DFT results

compound & symmetry & method & result \\
\hline
SrCa3Pt & Cmmm & r2SCAN & volume of the conventional unit cell (20 atoms) 706.6 Å³ \\
Cu$_2$Mn$_4$Te$_5$ & C2 & r2SCAN & unit cell volume (22 atoms) 606.1 Å³ \\
Ag2CuPO4 & P-1 & r2SCAN+rVV10 & unit cell volume (Z = 2) 197.9 Å³ \\
FeSnO(BO3) & Pnma, No. 62 & r2SCAN+U+rVV10 & unit cell volume (28 atoms) 343.8 Å³ \\